Calculated properties

Within r2SCAN+rVV10 with HSE06 band edges, a film of HfO2(110) (Pca2_1) on HfS3(001) (P2_1/m) is found to have a hole barrier from HfO2 into HfS3 of -0.0193 eV and an electron barrier from HfS3 into HfO2 of 4.08 eV.
Within r2SCAN+rVV10 with HSE06 band edges, a film of BiNbO4(010) (Pnna) on BiGaO3(001) (Pcca) is found to have a hole barrier from BiNbO4 into BiGaO3 of -0.466 eV and an electron barrier from BiGaO3 into BiNbO4 of 0.734 eV.
Within r2SCAN+rVV10 with HSE06 band edges, P-1 Te3SeO8(001) on Fd-3m Ge(110) is found to have a hole barrier from Te3SeO8 into Ge of -3.22 eV and an electron barrier from Ge into Te3SeO8 of 0.0270 eV.
Within r2SCAN+rVV10 with HSE06 band edges, a film of Ca3Ti2O7(100) (Cmc2_1) on ZrGeTe4(010) (Cmc2_1) is found to have a hole barrier from Ca3Ti2O7 into ZrGeTe4 of -1.54 eV and an electron barrier from ZrGeTe4 into Ca3Ti2O7 of 1.85 eV.
P63mc GaN(11-20) on Pna21 CdP2(100) was studied in r2SCAN+rVV10 with HSE06 band edges, where its hole barrier from GaN into CdP2 equals -1.03 eV and its electron barrier from CdP2 into GaN equals 0.0485 eV.
a film of MgSiAs2(101) (I-42d) on AgGaS2(101) (I-42d), lattice match 3 was studied in r2SCAN+rVV10 (remark: this method missed its lab check), where its hole barrier from MgSiAs2 into AgGaS2 equals 0.09 eV and its electron barrier from AgGaS2 into MgSiAs2 equals -0.04 eV.
Within r2SCAN+rVV10 with HSE06 band edges, a film of BaHBr(001) (P4/nmm) on GaSe(0001) (P-6m2) is found to have a hole barrier from BaHBr into GaSe of -0.66 eV and an electron barrier from GaSe into BaHBr of 1.64 eV.
a film of NiCl2(0001) (R-3m) on Ge(111) (Fd-3m) was studied in r2SCAN+rVV10 with HSE06 band edges, where its hole barrier from NiCl2 into Ge equals -3.04 eV and its electron barrier from Ge into NiCl2 equals 0.519 eV.